formula; symmetry; theory; cell volume V (36 atoms) [Å³]; volume per atom [Å³]
Ba2YInTe5; Cmc21; r2SCAN; 1340; 37.22